r²SCAN gives KLiWO₄ in I4̄, No. 82 a unit cell volume (14 atoms) of 237.9 Å³ and a volume per atom of 16.99 Å³.
vdW-DF2 predicts that Ag₃Ru₄ in R3̄m, No. 166 has a unit cell volume (hexagonal axes, 21 atoms) of 358.3 Å³.